When KTlPb2Br6 (space group R3, No. 146) is calculated with rev-vdW-DF2, the cell volume V (hexagonal axes) is 1168 Å³ and the number of formula units Z is 3. We ran PBEsol on CdHg3SeTe3 (space group Pmm2, No. 25) and found that its unit-cell volume is 263.9 Å³, its number of formula units Z is 1 and its volume per atom is 32.98 Å³.